{"compound": "C10H8I2N2O2Pb", "space_group": "C2/c", "method": "r²SCAN+SOC", "valence-band spin splitting [meV]": 0.00, "valence-band spin-splitting constant [eV Å]": 0.00, "spin splitting of the conduction band [meV]": 0.00, "conduction-band spin-splitting coefficient α [eV Å]": 0.00}
{"compound": "NbCuO₃", "space_group": "Pnma, No. 62", "method": "r²SCAN+SOC", "valence-band spin splitting [meV]": 0.00, "valence-band spin-splitting constant [eV Å]": 0.00, "spin splitting of the conduction band [meV]": 0.00, "conduction-band spin-splitting coefficient α [eV Å]": 0.00}
{"compound": "ZnC₂O₄·2H₂O", "space_group": "C2/c, No. 15", "method": "r²SCAN+SOC", "valence-band spin splitting [meV]": 0.00, "valence-band spin-splitting constant [eV Å]": 0.00, "spin splitting of the conduction band [meV]": 0.00, "conduction-band spin-splitting coefficient α [eV Å]": 0.00}
{"compound": "BeRb₂SiO₄", "space_group": "Fddd, No. 70", "method": "r²SCAN+SOC", "valence-band spin splitting [meV]": 0.00, "valence-band spin-splitting constant [eV Å]": 0.00, "spin splitting of the conduction band [meV]": 0.00, "conduction-band spin-splitting coefficient α [eV Å]": 0.00}
{"compound": "Cs₂RbKTe₂O₆", "space_group": "P-3m1, No. 164", "method": "r²SCAN+SOC", "valence-band spin splitting [meV]": 0.00, "valence-band spin-splitting constant [eV Å]": 0.00, "spin splitting of the conduction band [meV]": 0.00, "conduction-band spin-splitting coefficient α [eV Å]": 0.00}
{"compound": "C₁₈H₂₀Cl₆N₂Si₂", "space_group": "P-1, No. 2", "method": "r²SCAN+SOC", "valence-band spin splitting [meV]": 0.00, "valence-band spin-splitting constant [eV Å]": 0.00, "spin splitting of the conduction band [meV]": 0.00, "conduction-band spin-splitting coefficient α [eV Å]": 0.00}
{"compound": "BaVO2(PO4)", "space_group": "P21/c", "method": "r²SCAN+SOC", "valence-band spin splitting [meV]": 0.00, "valence-band spin-splitting constant [eV Å]": 0.00, "spin splitting of the conduction band [meV]": 0.00, "conduction-band spin-splitting coefficient α [eV Å]": 0.00}
{"compound": "TlBi2NpO8", "space_group": "C2/m", "method": "r²SCAN+SOC", "valence-band spin splitting [meV]": 0.00, "valence-band spin-splitting constant [eV Å]": 0.00, "spin splitting of the conduction band [meV]": 0.00, "conduction-band spin-splitting coefficient α [eV Å]": 0.00}
{"compound": "AgMg2AlS4", "space_group": "I-42m", "method": "r²SCAN+SOC", "valence-band spin splitting [meV]": 20, "spin splitting of the conduction band [meV]": 0.00}
{"compound": "PbKB₅O₉", "space_group": "P2₁/c, No. 14", "method": "r²SCAN+SOC", "valence-band spin splitting [meV]": 0.00, "valence-band spin-splitting constant [eV Å]": 0.00, "spin splitting of the conduction band [meV]": 0.00, "conduction-band spin-splitting coefficient α [eV Å]": 0.00}
{"compound": "RbSi₃BO₈", "space_group": "C2, No. 5", "method": "r²SCAN+SOC", "valence-band spin splitting [meV]": 0.00, "spin splitting of the conduction band [meV]": 0.00}
{"compound": "Sr2Zn2O2SeS", "space_group": "P3m1", "method": "r²SCAN+SOC", "valence-band spin splitting [meV]": 0.00, "spin splitting of the conduction band [meV]": 0.00}
{"compound": "CH₅B₉Br₅Cs", "space_group": "P4/nmm, No. 129", "method": "r²SCAN+SOC", "valence-band spin splitting [meV]": 0.00, "valence-band spin-splitting constant [eV Å]": 0.00, "spin splitting of the conduction band [meV]": 0.00, "conduction-band spin-splitting coefficient α [eV Å]": 0.00}
{"compound": "Ba₂(C₂O₄)₂·7H₂O", "space_group": "C2/c, No. 15", "method": "r²SCAN+SOC", "valence-band spin splitting [meV]": 0.00, "valence-band spin-splitting constant [eV Å]": 0.00, "spin splitting of the conduction band [meV]": 0.00, "conduction-band spin-splitting coefficient α [eV Å]": 0.00}
{"compound": "KLi2AgI4", "space_group": "I-42m", "method": "r²SCAN+SOC", "valence-band spin splitting [meV]": 34, "spin splitting of the conduction band [meV]": 0.00}
{"compound": "RhAsS", "space_group": "Pca2₁, No. 29", "method": "r²SCAN+SOC", "valence-band spin splitting [meV]": 7, "spin splitting of the conduction band [meV]": 29}